Computed values

When ScP₃N₆ [Pca2₁] (no spin) is calculated with r2SCAN+rVV10, the ΔE_f is -0.99 eV/atom.

When C₁₆H₁₀ZnN₄O₂ [P1̄] is calculated with MACE-MPA-0+D3(BJ) (machine-learned potential) (remark: doubtful: it relaxed to a cell whose proportions differ from the given one's by over 8%), the ΔE_f is -0.20 eV/atom.

We ran DFT-LDA on the silver copper bromide AgCuBr₆ [R3̄] and found that its ΔE_f is -0.46 eV/atom.

We ran r2SCAN meta-GGA on Hf3NbCN3 [I4mm] and found that its ΔE_f is -1.58 eV/atom.